First-principles data

Task: estimate the VASP (PBE+U) result for a layer of Ga₁₉In₁₇N₃₆ 5 nm thick containing strontium impurities.
Answer: level above the valence edge 0.7518 eV, barrier to electron capture 0.141 eV, log10 of the SRH lifetime -8.40 s and internal quantum efficiency at 1000 A/cm² 27.7 %